r2SCAN+rVV10 predicts that AgSbTe (P2/c, #13) has a magnetic moment per formula unit of 0.00 μB. r²SCAN predicts that Sc₅O₇ (C2/m, #12) has a total magnetic moment of 0.00 μB per formula unit.